Computed values

Q: What does r²SCAN+rVV10 give for Sr14Sn3P12 (space group R3)?
A: The dE_g/dP is 6.3 meV/GPa, the theoretical band gap volume deformation potential is -0.29 eV, the theoretical derivative of the smallest direct gap with respect to ln V is -0.11 eV and the bulk modulus of elasticity is 45.9 GPa.